## Ru2PdAl3 (P4/mmm, #123)
DFT (r2SCAN) results
⟨q_Bader⟩(Ru): -2.31 e
⟨q_Bader⟩(Pd): -1.44 e
⟨q_Bader⟩(Al): 2.02 e

## Sr3ZnGe2 (Pnma, #62)
DFT (r2SCAN) results
⟨q_Bader⟩(Sr): 1.32 e
⟨q_Bader⟩(Zn): -0.31 e
⟨q_Bader⟩(Ge): -1.82 e

## YRh3Si2 (Imma, #74)
DFT (r2SCAN) results
⟨q_Bader⟩(Y): 1.81 e
⟨q_Bader⟩(Rh): -0.99 e
⟨q_Bader⟩(Si): 0.57 e

## YRu2P2 (I4/mmm, #139)
DFT (r2SCAN) results
⟨q_Bader⟩(Y): 1.75 e
⟨q_Bader⟩(Ru): -0.34 e
⟨q_Bader⟩(P): -0.54 e